Calculations on Mg8RuPt2 in Immm with DFT (r2SCAN) yield an unscreened Drude plasma frequency ħω_p of 4.60 eV, a minimum principal-axis bare plasma energy ħω_p,min of 3.46 eV, an energy of the lowest-lying plasmon of 12.92 eV, a plasmonic FOM (−Re ε/Im ε) at 633 nm of 0.22, a solar absorptance αs (opaque) of 38 % and a visible transmittance T_vis at a film thickness of 10 nm of 24 %.
Calculations on monoclinic Cr2TaNbC4 (chromium tantalum niobium carbide) in P2/m with DFT (r2SCAN) yield a bulk modulus of 264 GPa.
With PBEsol+D3, we obtain for rhombohedral CsKBrI in R3m a ΔEf of -2.16 eV atom⁻¹.
Calculations on trigonal BaSnTeO6 in P312 (at 300 K) with DFT (r2SCAN) yield a 100 × F_cubic/F_harmonic at classical thermal displacements of 14, a percent 4-phonon contribution to τ⁻¹ of heat-carrying phonons of 7 and a Wigner coherence term as a percentage of total κL of 2.
Calculations on substitutional sulfur on the oxygen site (SO) in triclinic Ti2O(PO4)2 in P-1 (site 2i at 0.13 0.78 0.98) with r2SCAN with HSE06 band edges yield a no-phonon line energy for electron trapping by the defect in charge state +1 of 3.03 eV, a Franck–Condon relaxation energy on electron trapping by the +1 charge state of 1.04 eV, a mean phonon energy ħω for electron capture at q = +1 of 76 meV, a lower limit of the Huang-Rhys parameter for electron capture at q = +1 of 13.8 and a peak emission energy Eem for electron capture at charge +1 (if radiative) of 1.99 eV.
With BLYP, we obtain for cubic Si3As4 in P-43m (-4.5% uniaxial strain along [111]) a computed E_gap of 0.58 eV.
Calculations on monoclinic Tl2PbTeO8 in P2/m with hybrid DFT (HSE06) yield a computed E_gap of 0.47 eV.
Calculations on C11H11BrN2O2S in P-1 with r2SCAN+rVV10 yield an elastic stiffness C11 of 19.7 GPa, an elastic stiffness C12 of 15.0 GPa, an elastic stiffness C13 of 8.5 GPa, an elastic stiffness C22 of 24.4 GPa, an elastic stiffness C23 of 6.7 GPa and an elastic stiffness C33 of 15.8 GPa.
With r2SCAN shifted to the HSE06 gap, we obtain for Na3Pu3TeS8 in R-3m a long-wavelength refractive index of 2.48, an ε_inf of 6.15, a refractive index at 589 nm of 2.79, an optical birefringence (λ → ∞) of 0.375, a Δn(589 nm) of 0.648 and a photon energy hν at the 1 per micron onset of direct absorption of 2.23 eV.
With DFT (r2SCAN), we obtain for trigonal HfTiVN3 (hafnium titanium vanadium nitride) in P3m1 (+1.6% biaxial strain in the (0001) plane, other dimensions held) a lowest optical phonon frequency at Γ (imaginary shown as negative) of 124.1 1/cm.
With hybrid DFT (HSE06), we obtain for tetragonal Fr2RhF5 (francium rhodium fluoride) in P4/mmm (-3% biaxial strain in the (001) plane, other dimensions held) a computed E_gap of 2.40 eV.
Calculations on SrCaLu2O5 in Cmc21 with DFT (r2SCAN) yield a density of 7.22 g cm⁻³ and an atomization energy per atom of 6.47 eV atom⁻¹.
With DFT (r2SCAN), we obtain for tetragonal Hf2Fe2CoRhAl2 in P-4m2 a size of the Al NMR quadrupolar coupling CQ of 0.650 MHz and an Al NQR frequency ν_NQR (highest line) of 0.172 MHz.
With r2SCAN shifted to the HSE06 gap, we obtain for monoclinic Ca2GaNbO6 (calcium gallium niobium oxide) in C2/m a photon energy hν at the 1 per micron onset of direct absorption of 5.38 eV, a computed excess of the optical onset over the energy gap of 0.32 eV, a photon energy hν at the 10 per micron onset of direct absorption of 5.55 eV, a coefficient of direct absorption for 589 nm light of 0.00 per μm and a theoretical maximum power conversion efficiency of a 0.5 μm thick solar cell from direct absorption of 0.0 %.
With perturbation theory (r2SCAN), we obtain for tetragonal CuZnAuSiTe4 in I-4 an electronic contribution to the dielectric constant as entered in AMSET of 12.2.
With DFT (r2SCAN), we obtain for Y3CuSiSe7 in P63 an effective longitudinal optical phonon frequency of 25 meV.